First-principles data

Crystal & Space group & Theory & Result \\
\hline
Ce2GaNbN5 & Cmc2_1 & r²SCAN & magnetic moment 0.00 μB per formula unit \\
HfRh3 & Pm-3m & MS2 & magnetic moment 0.00 μB/formula unit \\
PdSi & P213 & r²SCAN & magnetic moment 0.00 μB/formula unit \\
Mn3CdB & Pm-3m & r²SCAN & total spin moment per formula unit 10.0 μB \\